Calculated properties

- monoclinic Rb₄Ge(P₂S₆)₂ (space group C2/c), using the r2SCAN-rVV10 relaxed structure: G0W0@r2SCAN calculated smallest valence-to-conduction band separation at the same k-point 4.03 eV